First-principles data

According to Meep, on r²SCAN with the gap of HSE06, LaSiO (R-3m) has a contrast of the mask's dense lines of 98.0 % and a mask's difference in best focus between two pitches of 5.8 nm.